compound	space group	theory	unit cell volume [Å³]	number of formula units Z
trigonal Pd3Mg2Sb	P-3m1, trigonal	OFR2	97.81	1